Within r2SCAN, monoclinic magnesium titanium sulfide (MgTiS$_{3}$) (C2/c, No. 15) (remark: doubtful) is found to have a hole mass (harmonic mean over directions) of 1.875 m_e.

rhombohedral intermetallic Y$_{4}$Ir$_{3}$ (R-3m, No. 166) was studied in r2SCAN, where its bulk modulus equals 108 GPa.

Zr2RuPd (Fm-3m) was studied in optB88-vdW, where its bulk modulus equals 164 GPa.

iridarsenite (IrAs2) (P21/c) was studied in HSE06+SOC, where its undoped Seebeck coefficient with scattering by density of states (600 K) equals 801 μV/K and its undoped Seebeck coefficient with scattering by density of states (900 K) equals 499 μV/K.

tetragonal intermetallic Y$_{3}$CrPd$_{12}$ (P4/mmm, No. 123) was studied in r2SCAN, where its mean Bader charge (Y) equals 1.74 e, its mean Bader charge (Cr) equals 1.00 e and its mean Bader charge (Pd) equals -0.52 e.

rhombohedral strontium nickel fluoride (SrNiF$_{6}$) (R-3, No. 148) was studied in r2SCAN, where its bulk modulus equals 29 GPa.

Within r2SCAN, rhombohedral ScAlCO (R-3m, No. 166) is found to have a rms displacement at 298 K (O, c) of 0.060 Å and a rms displacement at 298 K (O, perpendicular to c) of 0.077 Å.

Within r2SCAN+U, rutile TiO$_{2}$ (P4$_{2}$/mnm, No. 136) is found to have an energy of formation of -3.3 eV/atom. In the lab, it shows a formation enthalpy of -944.6 kJ/mol (rutile, 298 K).